DFT results

We ran DFT-r2SCAN on orthorhombic In₃Ga₃As₂Bi₄ in Pmm2, #25 and found that its volume is 31.8 Å³/atom. We ran r²SCAN+rVV10 on monoclinic Rh₂Mn₂Ca₂AsP₃ in C2, #5 and found that its volume is 15.7 Å³/atom. We ran DFT-HSE06 on tetragonal TiThO₄ in I4₁/amd, #141 and found that its volume is 14.8 Å³/atom. When orthorhombic Ga₂ZnPdLa in F222, #22 is calculated with DFT-r2SCAN, the volume is 19.6 Å³/atom. When tetragonal Au₂Sr₄N in I4/mmm, #139 is calculated with DFT-PBEsol, the volume is 28.5 Å³/atom. When Mg3HgPo4 in P-43m is calculated with r²SCAN+rVV10, the volume is 36.8 Å³/atom. We ran r²SCAN+rVV10 on orthorhombic LiAt·H₂O in Pmma, #51 and found that its volume is 16.3 Å³/atom. When ZrTiAs2 in P63mc is calculated with DFT-r2SCAN, the volume is 18.9 Å³/atom. When tetragonal CoNb₂ in I4/mcm, #140 is calculated with HSE03, the volume is 15.2 Å³/atom. When HfRuAl2 in F-43m is calculated with vdW-DF-cx, the volume is 15.7 Å³/atom. When Cs3Br2Cl in Immm is calculated with r²SCAN+rVV10, the volume is 45.2 Å³/atom. When Sc3Ru2RhSn3 in P-62m is calculated with DFT-r2SCAN, the volume is 18.6 Å³/atom. We ran r²SCAN+rVV10 on tetragonal HfCu₄Te₄ in I4̄2m, #121 and found that its volume is 24.2 Å³/atom. We ran DFT-r2SCAN on CrMoN2 in P63/mmc and found that its volume is 9.5 Å³/atom. We ran DFT-PBEsol on cubic AlCuIrZr in F4̄3m, #216 and found that its volume is 15.3 Å³/atom. When trigonal Ga₂Rh₂Ge in P3̄m1, #164 is calculated with DFT-r2SCAN, the volume is 15.5 Å³/atom.